First-principles data

- B2BaSe4 (Cccm), Br dopant on a Se site, position 8l, fractional coordinates 0.25, 0.89, 0, optimal growth conditions for incorporating the defect: r2SCAN+rVV10 with HSE06 band edges formation energy at the VBM for charge state +1 0.51 eV, formation energy at the VBM for charge state 0 2.50 eV, formation energy at the VBM for charge state -1 5.52 eV
- AsBaFZn (P4/nmm): r2SCAN electron polaron coupling constant α 1.07, electron polaron binding energy 32 meV, electron effective mass including polaronic renormalisation 0.29 m_0, average longitudinal optical (LO) phonon energy 29 meV
- CaMn4P12 (Im-3): r2SCAN V/N 14.8 Å^3/atom
- NiRa2Sb2 (C2/m), 121Sb Mössbauer resonance: r2SCAN+rVV10 site-averaged isomer shift δ_IS (rel. to InSb) 0.77 mm/s